AlGaCr₄ (P4/mmm, tetragonal)
functional: r²SCAN
zz component of the Ga electric-field-gradient tensor in its principal axis system: -2.20 ×10²¹ V/m²
Ga quadrupolar asymmetry parameter η_Q: 0.00
magnitude of e²qQ/h at the Ga site: 9.08 MHz
highest nuclear quadrupole resonance frequency of gallium: 4.54 MHz
zz component of the Al electric-field-gradient tensor in its principal axis system: -0.42 ×10²¹ V/m²
Al quadrupolar asymmetry parameter η_Q: 0.00

Nb₂N₂SO (P1̄, triclinic)
functional: HSE
atomic volume: 12.1 Å^3/atom

CoThY₂ (Pnma, orthorhombic), (010)-oriented surface
functional: r²SCAN
surface energy σ: 1.11 J m-2

Cu2InAlSe2S2 (P1)
functional: r²SCAN
max. phonon frequency: 442 1/cm
maximum ω_LO(Γ): 442 1/cm
average phonon frequency: 190 1/cm
θ_D (from mean phonon frequency): 364 K
largest frequency gap in the phonon band structure: 30 1/cm
zero-point energy: 35.3 meV/atom